DFT results

DFT-r2SCAN predicts that As1 La1 S1 (No. 62) has a hole effective mass along the a axis of 0.21 m₀, a hole mass along the b-axis of 0.70 m₀ and a c-axis hole effective mass of 16 m₀.
r2SCAN+U predicts that RaMn(AsO4)2 (C2/m) has a hole mass along the b-axis of 3.6 m₀, a hole band mass in a direction inclined at 4° to [100] of 5.9 m₀ and an effective hole mass along a direction tilted 4° from the normal to the a–b plane of 49 m₀.
DFT-r2SCAN predicts that B2 Nb1 O6 Sr1 (No. 2) has a hole mass mh at 19 degrees from [1−11] of 3.5 m₀, a hole mass mh at 10 degrees from [1−1−1] of 6.8 m₀ and a hole mass mh at 16 degrees from [11−1] of 30 m₀.
DFT-r2SCAN gives CaLa2GeO6 (R-3) a hole effective mass mh* in the (001) plane of 1.5 m₀ and a c-axis hole effective mass of 1.6 m₀.